DFT results

Calculations on Ra₂LuO₃Cl [P4/nmm] with r2SCAN yield a r²SCAN bandgap excluding SOC of 3.79 eV.
With r²SCAN+U, we obtain for the strontium manganese fluoride SrMnF₄ [I4₁/a] (remark: has imaginary modes) a lowest phonon frequency ω_min (imaginary shown as negative) of -51 cm⁻¹, an ω_max of 469 cm⁻¹ and a highest longitudinal-optic mode frequency at the Brillouin zone centre of 469 cm⁻¹.
With r2SCAN, we obtain for a neutral Al vacancy in Sr6YAl(BO3)6 [R-3] (Al-rich) a formation energy of 12.42 eV.
With r2SCAN, we obtain for MgAg₂In intermetallic [Fm3̄m] a bare Drude plasma energy of 7.72 eV, a lowest plasmon energy of 9.68 eV, a Q_LSP (−ε′/ε″) at 633 nm of 0.11, a solar absorptivity of the opaque material of 29 %, a visible light transmittance of a 10 nm film of 13 % and an average interband ε₂ between 800 and 2500 nm of 7.0.